Ba3In4Sn7 (space group C2/m) / r²SCAN / unit cell volume: 874.4 Å³ / number of formula units Z: 2
cubic Cr₃Pd (space group #223) / LDA / volume of the conventional unit cell: 94.65 Å³ / number of atoms in the cell: 8
Ag6ClF5 (space group C2/m) / r²SCAN / unit cell volume: 370.1 Å³ / number of atoms in the cell: 24
triclinic C₃₂H₃₄N₂O₂S₂ (space group #2) / r2SCAN+rVV10 / unit cell volume (Z = 1): 640.5 Å³ / volume per atom: 8.896 Å³
monoclinic Ag₂Cu₃Al₅ (space group #8) / PET-OMAD-S (machine-learned potential) / unit cell volume (Z = 2): 300.4 Å³
orthorhombic Ni₃In₃Sb₂ (space group #25) / MACE-MPA-0 (machine-learned potential) / volume of the unit cell: 168.9 Å³ / number of formula units Z: 1
orthorhombic In₂Al₂As₃P (space group #25) / r²SCAN / volume of the conventional unit cell: 198.6 Å³ / number of formula units Z: 1
δ-Pd2Al3 (space group P-3m1) / PBEsol / unit-cell volume: 78.94 Å³ / number of formula units Z: 1